Ga1 Si1 Ti6 [Pm-3, cubic] | PBEsol | volume of the conventional unit cell (8 atoms) 123.0 Å³
Sn3Si [P3m1] | PBE | volume of the conventional unit cell (4 atoms) 130.4 Å³
Co2 Ni1 W1 [P4/mmm, tetragonal] | PBEsol | volume of the conventional unit cell 45.16 Å³ | number of formula units Z 1
zinc-blende SiGe [F-43m] | WC | volume of the conventional unit cell 171.5 Å³ | number of formula units Z 4
Sr2CaNi3Si6 [C2/m] | HSE06 | volume of the conventional unit cell 443.6 Å³ | number of atoms in the cell 24
As1 Pd1 Ru1 [P4/nmm, tetragonal] | HSE06 | volume of the conventional unit cell (Z = 2) 92.93 Å³ | volume per atom 15.49 Å³
Ta1 W2 [P6₃/mmc, hexagonal] | vdW-DF-C09 | volume of the conventional unit cell 205.6 Å³ | number of formula units Z 4
Mg4 Se5 Zn1 [R3m, rhombohedral] | r2SCANh | volume of the conventional unit cell (hexagonal axes) 765.3 Å³ | number of atoms in the cell 30 | volume per atom 25.51 Å³
Hf1 Se2 Ta1 Te2 [Cm, monoclinic] | r2SCAN+rVV10 | volume of the conventional unit cell 312.9 Å³ | number of formula units Z 2
Al4 As3 B1 Sb2 [Imm2, orthorhombic] | PBEsol | volume of the conventional unit cell 463.8 Å³ | number of formula units Z 2
Cl1 O8 Pb2 Se2 V1 [P2₁, monoclinic] | HSE06+D3 | volume of the conventional unit cell (Z = 2) 429.5 Å³
F6 Ta1 Tl1 [R-3, rhombohedral] | r²SCAN | volume of the conventional unit cell (hexagonal axes) 390.2 Å³ | number of formula units Z 3 | volume per atom 16.26 Å³
Pb4 Se1 Sn2 Te5 [C2/m, monoclinic] | HSE06 | volume of the conventional unit cell (24 atoms) 788.0 Å³
N6 Nb5 Zr1 [Cmmm, orthorhombic] | r²SCAN | volume of the conventional unit cell 263.4 Å³ | number of formula units Z 2
Ga1 Ir8 Si3 Zn4 [Pm-3m, cubic] | r²SCAN | volume of the conventional unit cell (16 atoms) 211.0 Å³ | volume per atom 13.19 Å³
Y2GaAlN4 [Pmm2] | LDA | volume of the conventional unit cell 105.4 Å³ | number of atoms in the cell 8 | volume per atom 13.17 Å³
Th3P4-type U₃Sb₄ | r2SCAN+rVV10 | volume of the conventional unit cell 780.4 Å³ | number of atoms in the cell 28
Au1 In3 Ni1 [P2/m, monoclinic] | PBEsol | volume of the conventional unit cell (10 atoms) 195.3 Å³
RuBi2 [Fm-3m] | HSE06 | volume of the conventional unit cell (12 atoms) 287.0 Å³ | volume per atom 23.92 Å³
C1 O6 Si2 [C222, orthorhombic] | SevenNet-l3i5 (machine-learned potential) | volume of the conventional unit cell (18 atoms) 212.9 Å³ | volume per atom 11.83 Å³
Ga2 In2 S1 Se3 [Pm, monoclinic] | rev-vdW-DF2 | volume of the conventional unit cell 211.9 Å³ | number of formula units Z 1
RbLi2BrCl2 [Immm] | r²SCAN | volume of the conventional unit cell 294.3 Å³ | number of atoms in the cell 12 | volume per atom 24.53 Å³
Hf1 Ir1 W3 Zr1 [R3m, rhombohedral] | r2SCAN+D3(BJ) | volume of the conventional unit cell (hexagonal axes, Z = 3) 317.7 Å³
Re3Pt12Cu [P4/mmm] | PET-OMat-S (machine-learned potential) | volume of the conventional unit cell (Z = 1) 244.6 Å³ | volume per atom 15.29 Å³